| formula | method | remark | Allen–Feldman (AF) thermal conductivity at T = 300 K [W/m-K] | thermal diffusivity α at 300 K [mm²/s] |
|---|---|---|---|---|
| Sb-S glass (50 at.% S, balance Sb) | r2SCAN+rVV10 | a learned potential made the glass; this method failed its lab check; its conductivities tend to be low | 0.185 | 0.136 |
| amorphous Zn36In24Sn22Mg18 oxide | r2SCAN+rVV10 | a learned potential made the glass; this method failed its lab check; its conductivities tend to be low | 0.784 | 0.305 |